With r2SCAN, we obtain for Cs2Sb2OF10 (space group P2/c) an average electron effective mass of 0.91 m_e.

Calculations on a (110)-oriented surface of V8Au (space group I4/mmm, No. 139) (6.3 Å thin film) with HISS (remark: doubtful: it includes the strain energy of another functional's geometry) yield a surface energy σ of 3.29 J/m^2.